| formula | space group | case | functional | remark | result |
|---|---|---|---|---|---|
| KNaS | Pnma, no. 62 | interstitial sodium, at the chemical potential limit most favorable to the defect | r2SCAN with HSE06 band edges | - | formation energy with Fermi level at valence band top (charge +1) -1.45 eV; formation energy with Fermi level at valence band top (charge 0) 2.10 eV |
| RuSi4P4 | P1 | C on P's site, site 1a at 0.77 0.64 0.56, in the growth that favours it most | r2SCAN with HSE06 band edges | - | formation energy with Fermi level at valence band top (charge +1) 2.64 eV; formation energy with Fermi level at valence band top (charge 0) 2.42 eV; formation energy with Fermi level at valence band top (charge -1) 2.48 eV |
| SrYF5 | C2/c, no. 15 | lithium at the strontium position, at the chemical potential limit most favorable to the defect | r2SCAN with HSE06 band edges | further charges may be stable | formation energy with Fermi level at valence band top (charge +1) 1.96 eV; formation energy with Fermi level at valence band top (charge 0) 1.25 eV; formation energy with Fermi level at valence band top (charge -1) 3.73 eV |
| KZr(HPO4)(PO4) | P2/c, no. 13 | barium at the potassium position, Wyckoff position 2e (0, 0.02, 0.25), at the chemical potential limit most favorable to the defect | r2SCAN with HSE06 band edges | further charges may be stable | formation energy with Fermi level at valence band top (charge +1) -2.53 eV; formation energy with Fermi level at valence band top (charge 0) 2.32 eV |
| Rb2Hg3S4 | Ibam, no. 72 | sulfur vacancy, at the chemical potential limit most favorable to the defect | r2SCAN+rVV10 with HSE06 band edges | - | formation energy with Fermi level at valence band top (charge +2) -1.38 eV; formation energy with Fermi level at valence band top (charge +1) -0.07 eV; formation energy with Fermi level at valence band top (charge 0) 0.55 eV |
| double perovskite Sr2NdTaO6 | - | titanium at the tantalum position, at the chemical potential limit most favorable to the defect | r2SCAN with HSE06 band edges | further charges may be stable | formation energy with Fermi level at valence band top (charge +1) 0.81 eV; formation energy with Fermi level at valence band top (charge 0) 1.96 eV; formation energy with Fermi level at valence band top (charge -1) 3.15 eV; formation energy with Fermi level at valence band top (charge -2) 8.23 eV |
| beta-AgAlO2 | - | manganese at the aluminum position, μ_i fixed by the host's decomposition phases | r2SCAN with HSE06 band edges | further charges may be stable | formation energy with Fermi level at valence band top (charge +2) -0.17 eV; formation energy with Fermi level at valence band top (charge +1) 0.47 eV; formation energy with Fermi level at valence band top (charge 0) 2.02 eV |
| BeAs2 | C2/c | N on As's site, site 8f at 0.17 0.06 0.93, in the growth that favours it most | r2SCAN with HSE06 band edges | - | formation energy with Fermi level at valence band top (charge 0) 2.96 eV; formation energy with Fermi level at valence band top (charge -2) 5.23 eV |
| CaAs2O6 | P-31m, no. 162 | arsenic vacancy, at the chemical potential limit most favorable to the defect | r2SCAN with HSE06 band edges | - | formation energy with Fermi level at valence band top (charge +2) 6.07 eV; formation energy with Fermi level at valence band top (charge +1) 6.96 eV; formation energy with Fermi level at valence band top (charge 0) 8.14 eV; formation energy with Fermi level at valence band top (charge -1) 10.97 eV; formation energy with Fermi level at valence band top (charge -2) 14.81 eV |
| Sm3Au3Bi4 | I-43d, no. 220 | samarium-on-gold antisite, at the chemical potential limit most favorable to the defect | r2SCAN+rVV10 with HSE06 band edges | - | formation energy with Fermi level at valence band top (charge +2) 3.72 eV; formation energy with Fermi level at valence band top (charge +1) 4.02 eV; formation energy with Fermi level at valence band top (charge 0) 4.70 eV; formation energy with Fermi level at valence band top (charge -1) 5.67 eV; formation energy with Fermi level at valence band top (charge -2) 6.76 eV |
| Li2(OH)I | Pnma, no. 62 | interstitial iodine, at the chemical potential limit most favorable to the defect | r2SCAN with HSE06 band edges | - | formation energy with Fermi level at valence band top (charge +1) 0.68 eV; formation energy with Fermi level at valence band top (charge 0) 2.33 eV; formation energy with Fermi level at valence band top (charge -1) 4.30 eV |
| BiTeI | P21/m | interstitial I, in equilibrium with the phases into which the crystal would decompose | r2SCAN+rVV10 with HSE06 band edges | further charges may be stable | formation energy with Fermi level at valence band top (charge +1) 1.41 eV; formation energy with Fermi level at valence band top (charge -1) 3.69 eV |
| SrSc2O4 | Pnma | interstitial H, in the growth that favours it most | r2SCAN with HSE06 band edges | - | formation energy with Fermi level at valence band top (charge +1) -1.67 eV; formation energy with Fermi level at valence band top (charge -1) 6.23 eV |
| Ba2Bi2O7 | Imma, no. 74 | bismuth vacancy, Wyckoff position 4d (0.25, 0.25, 0.75), chemical potentials set by the host's decomposition products | r2SCAN with HSE06 band edges | further charges may be stable | formation energy with Fermi level at valence band top (charge +3) -0.12 eV; formation energy with Fermi level at valence band top (charge +2) 1.21 eV; formation energy with Fermi level at valence band top (charge +1) 2.63 eV |
| Ca(OH)Cl | P63mc | interstitial Cl, in the growth that favours it most | r2SCAN with HSE06 band edges | - | formation energy with Fermi level at valence band top (charge +1) 1.12 eV; formation energy with Fermi level at valence band top (charge 0) 2.96 eV; formation energy with Fermi level at valence band top (charge -1) 5.17 eV |
| chalcopyrite AgInSe2 | I-42d, no. 122 | indium-on-silver antisite, at the chemical potential limit most favorable to the defect | r2SCAN+rVV10 with HSE06 band edges | further charges may be stable | formation energy with Fermi level at valence band top (charge +2) -0.72 eV; formation energy with Fermi level at valence band top (charge +1) 0.17 eV; formation energy with Fermi level at valence band top (charge 0) 1.09 eV |